First-principles data

derived from a search for surface states (r²SCAN) run on CaHfN2 [R-3m] finished: surface-to-bulk band gap ratio (semilocal DFT) = 94 %
derived from a search for surface states (r²SCAN) run on Sn(SO4)2 (tin(IV) sulfate) [Pa-3] finished: surface-to-bulk band gap ratio (semilocal DFT) = 49 %